We ran r2SCAN and r2SCAN+U on SrNiO3 (strontium nickelate) [P63mc] and found that its ordinary index of refraction no (E ⊥ c) is 2.122 and its refractive index for polarisation parallel to the c-axis is 2.829.

When Ca2MgP2 [Cmc21] is calculated with r2SCAN, the refractive index na (E ∥ a) is 2.677, the refractive index nb (E ∥ b) is 2.663 and the refractive index for polarisation parallel to the c-axis is 2.664.

We ran r2SCAN on AgAuF6 [P312] and found that its ordinary index of refraction no (E ⊥ c) is 2.844 and its refractive index for polarisation parallel to the c-axis is 3.480.

When YInV2O8 [I-4m2] is calculated with r2SCAN, the ordinary index of refraction no (E ⊥ c) is 2.005 and the refractive index for polarisation parallel to the c-axis is 2.167.

When Lu5Y3O12 [I212121] is calculated with r2SCAN, the refractive index na (E ∥ a) is 1.954, the refractive index nb (E ∥ b) is 1.955 and the refractive index for polarisation parallel to the c-axis is 1.956.

When MgZn3S4 [I-42m] is calculated with r2SCAN, the ordinary index of refraction no (E ⊥ c) is 2.226 and the refractive index for polarisation parallel to the c-axis is 2.225.

We ran r2SCAN on Sr3Mo2N6 [Imm2] and found that its refractive index na (E ∥ a) is 2.830, its refractive index nb (E ∥ b) is 2.306 and its refractive index for polarisation parallel to the c-axis is 2.421.

When Ga2AlAsSe3 [Cm] is calculated with r2SCAN and r2SCAN+rVV10, the n for E ∥ (θ = 72° from z, φ = 0° from x) is 2.674, the n for E ∥ (θ = 18° from z, φ = 180° from x) is 2.705 and the refractive index nb (E ∥ b) is 2.738.

When Rb2LiPO4 [Cmc21] is calculated with r2SCAN, the refractive index na (E ∥ a) is 1.564, the refractive index nb (E ∥ b) is 1.562 and the refractive index for polarisation parallel to the c-axis is 1.562.

We ran r2SCAN on FeSi4As4 [P1] and found that its n for E ∥ (θ = 42° from z, φ = −22° from x) is 3.913, its n for E ∥ (θ = 84° from z, φ = 75° from x) is 3.985 and its n for E ∥ (θ = 48° from z, φ = 170° from x) is 4.143.

When Mg2TiO4 (dimagnesium titanate) [P4122] is calculated with r2SCAN, the ordinary index of refraction no (E ⊥ c) is 1.938 and the refractive index for polarisation parallel to the c-axis is 1.965. Experimentally, Mg2TiO4 (cubic, Fd-3m) has a refractive index of 1.959 (at 589 nm).

We ran r2SCAN on Hf2ZrPt4Sb4 [I-42m] and found that its ordinary index of refraction no (E ⊥ c) is 3.973 and its refractive index for polarisation parallel to the c-axis is 3.904.

We ran r2SCAN on MgZnTe2 [I-42d] and found that its ordinary index of refraction no (E ⊥ c) is 2.488 and its refractive index for polarisation parallel to the c-axis is 2.501.